DFT results

* beta-Si3N4 (space group P63/m), O–B complex (ON–BSi): r²SCAN binding energy of the complex (positive if bound) for (B(Si)–O(N))⁰ formed from B(Si)⁻ + O(N)⁺ 1.92 eV
* zinc-blende BN, vacancy–S complex (VN–SN): HSE (remark: S_N–v_N(-2) can rearrange into a lower defect; S_N–v_N(-2) has rearranged away from the named sites; S_N–v_N can rearrange into a lower defect; v_N can rearrange into a lower defect) binding energy of the complex (positive if bound) for (S(N)–V(N))²⁻ formed from S(N)⁺ + V(N)⁻ + 2 e⁻ 3.75 eV
* rutile SnO2, vacancy–F complex (VSn–FO): HSE (remark: the host may rearrange around F_O–v_Sn(0); F_O–v_Sn can rearrange into a lower defect; the host may rearrange around v_Sn(-1); v_Sn can rearrange into a lower defect) binding energy of the complex (positive if bound) for (F(O)–V(Sn))⁰ formed from F(O)⁺ + V(Sn)⁻ 1.86 eV
* monoclinic ZrO2, Ga–Ca complex (GaZr–CaZr): HSE (remark: a level of Ca_Zr–Ga_Zr may be missing) binding energy of the complex (positive if bound) for E_F at midgap -0.06 eV
* cadmium telluride (CdTe), Cl–As complex (ClTe–AsTe): HSE binding energy of the complex (positive if bound) for E_F at midgap 0.38 eV, binding energy of the complex (positive if bound) for E_F at the CBM 0.38 eV, binding energy of the complex (positive if bound) for neutral pair from neutral constituents 1.74 eV
* HfZrO4 (space group Pc), Al on Hf's site next to Sc on Hf's site, an ordered alloy: r²SCAN (remark: the host may rearrange around Al_Hf–Sc_Hf(+1); the host may rearrange around Al_Hf(+1)) binding energy of the complex (positive if bound) for (Al(Hf)–Sc(Hf))⁺ formed from Al(Hf)⁺ + Sc(Hf)⁰ 0.96 eV
* beta-Ga2O3, N–Ca complex (NO–CaGa): PBE0 (remark: Ca_Ga–N_O(+1) has rearranged away from the named sites; the host may rearrange around Ca_Ga–N_O(+1)) binding energy of the complex (positive if bound) for (Ca(Ga)–N(O))⁺ formed from Ca(Ga)⁻ + N(O)²⁺ 1.13 eV
* magnesium oxide (MgO), H–Ti complex (H(i)–Ti(Mg)): HSE binding energy of the complex (positive if bound) for E_F at the VBM -0.71 eV, binding energy of the complex (positive if bound) for E_F at midgap -0.34 eV, binding energy of the complex (positive if bound) for E_F at the CBM 0.96 eV, binding energy of the complex (positive if bound) for neutral pair from neutral constituents 2.37 eV
* monoclinic HfO2, Sn–S complex (SnHf–SO): HSE (remark: the host may rearrange around S_O–Sn_Hf(+6); S_O–Sn_Hf(+6) may not be converged; the host may rearrange around S_O(+6); S_O(+6) may not be converged; a level of S_O–Sn_Hf may be missing) binding energy of the complex (positive if bound) for (S(O)–Sn(Hf))⁶⁺ formed from S(O)⁶⁺ + Sn(Hf)⁰ 0.31 eV
* α-Al2O3 (space group R-3c), vacancy of Al next to interstitial H: r²SCAN (remark: the host may rearrange around v_Al–H_i(+1); v_Al can rearrange into a lower defect) binding energy of the complex (positive if bound) for (V(Al)–H(i))⁺ formed from V(Al)⁰ + H(i)⁺ 1.83 eV
* wurtzite GaN (space group P63mc), P on N's site next to a vacancy of Ga: HSE (remark: P_N–v_Ga can rearrange into a lower defect) binding energy of the complex (positive if bound) for (P(N)–V(Ga))⁻ formed from P(N)⁰ + V(Ga)⁻ 2.50 eV, binding energy of the complex (positive if bound) for (P(N)–V(Ga))²⁻ formed from P(N)⁰ + V(Ga)²⁻ 1.91 eV, binding energy of the complex (positive if bound) for (P(N)–V(Ga))³⁻ formed from P(N)⁰ + V(Ga)³⁻ 1.23 eV
* cubic diamond (C), Sn–Ge complex (SnC–GeC): HSE (remark: Ge_C–Sn_C(+2) may not be converged) binding energy of the complex (positive if bound) for (Ge(C)–Sn(C))²⁺ formed from Ge(C)⁰ + Sn(C)⁰ + 2 h⁺ -1.77 eV
* Si, Ge–B complex (GeSi–BSi): HSE binding energy of the complex (positive if bound) for (B(Si)–Ge(Si))⁻ formed from B(Si)⁻ + Ge(Si)⁰ -0.02 eV
* monoclinic indium gallium zinc oxide (InGaZnO4) (space group P2/m), N–Ga complex (NO–GaZn), ordered alloy phase: HSE binding energy of the complex (positive if bound) for (Ga(Zn)–N(O))⁺ formed from Ga(Zn)⁺ + N(O)⁰ 0.13 eV, binding energy of the complex (positive if bound) for (Ga(Zn)–N(O))⁰ formed from Ga(Zn)⁺ + N(O)⁻ 0.87 eV
* α-quartz SiO2, Mg–Mg complex (MgSi–MgSi): HSE (remark: Mg_Si–Mg_Si can rearrange into a lower defect; the host may rearrange around Mg_Si(0)) binding energy of the complex (positive if bound) for neutral pair from neutral constituents 4.12 eV
* Ge, P–Bi complex (PGe–BiGe): HSE binding energy of the complex (positive if bound) for E_F at the VBM -0.35 eV, binding energy of the complex (positive if bound) for E_F at midgap -0.15 eV, binding energy of the complex (positive if bound) for E_F at the CBM 0.60 eV, binding energy of the complex (positive if bound) for neutral pair from neutral constituents 0.60 eV
* CaF2 (space group Fm-3m), vacancy of Ca next to a vacancy of F: HSE (remark: the host may rearrange around v_Ca–v_F(+1); the host may rearrange around v_Ca(0)) binding energy of the complex (positive if bound) for (V(Ca)–V(F))⁺ formed from V(Ca)⁰ + V(F)⁺ 0.61 eV
* 4H-SiC, Ti–Cl complex (TiSi–ClC): HSE binding energy of the complex (positive if bound) for E_F at the VBM 1.16 eV, binding energy of the complex (positive if bound) for E_F at midgap 1.16 eV, binding energy of the complex (positive if bound) for E_F at the CBM 0.92 eV, binding energy of the complex (positive if bound) for neutral pair from neutral constituents 1.21 eV
* aluminum nitride (AlN), Zr–B complex (ZrAl–BAl): HSE binding energy of the complex (positive if bound) for E_F at the VBM -0.15 eV, binding energy of the complex (positive if bound) for E_F at midgap 0.17 eV, binding energy of the complex (positive if bound) for neutral pair from neutral constituents 0.44 eV
* ZrSiO4 (space group I41/amd), F on O's site next to Y on Zr's site: PBE0 binding energy of the complex (positive if bound) for (F(O)–Y(Zr))⁺ formed from F(O)⁺ + Y(Zr)⁰ 0.30 eV, binding energy of the complex (positive if bound) for (F(O)–Y(Zr))⁰ formed from F(O)⁺ + Y(Zr)⁻ 0.56 eV
* zinc oxide (ZnO), vacancy–Li complex (VZn–LiZn): HSE (remark: Li_Zn probably holds its hole too weakly here) binding energy of the complex (positive if bound) for (Li(Zn)–V(Zn))²⁻ formed from Li(Zn)⁻ + V(Zn)⁻ 0.01 eV, binding energy of the complex (positive if bound) for (Li(Zn)–V(Zn))³⁻ formed from Li(Zn)⁻ + V(Zn)²⁻ -0.91 eV